| Compound | Symmetry | Functional | Result |
|---|---|---|---|
| Tc2ZnSi2 | I4/mmm | r²SCAN with the coupling to phonons | linear specific heat coefficient at the r2SCAN level 10.08 mJ/(mol K²) |
| Mg in Al10Ga26N36 | - | VASP (HSE06 on PBE+U geometries) | defect level (VBM = 0) 0.4447 eV; hole capture barrier 0.00421 eV; log₁₀ of the hole capture rate constant -4.68 cm³/s; DLTS signal peak temperature T_p 180 K |
| RbLi2Br3 | Immm | the Bethe-Salpeter equation (on r²SCAN's bands, from G0W0's gap) | computed first bright exciton energy (based on the G0W0 gap) 6.49 eV |
| Al3PS3 | Pc, monoclinic | HSE06 | computed direct gap E_g^dir 2.86 eV |